DFT results

Nb6Si5(001) surface (Ibam) was studied in DFT (r2SCAN) (remark: on (001), next to Nb), where its r2SCAN activation energy for dissociation of adsorbed H2O equals 0.45 eV, its r2SCAN dissociative adsorption energy of H2O (adjacent fragments) equals -2.25 eV and its ETS for H2O dissociation in r2SCAN equals -0.59 eV.